Simulation summary

| Compound | Space group | Method | Density of states at the Fermi energy [per eV per atom] |
|---|---|---|---|
| La₃Zn₂Al₄ | C2/m, No. 12 | r2SCAN | 0.58 |
| Sc5NiPd2 | Pbam | r2SCAN | 0.83 |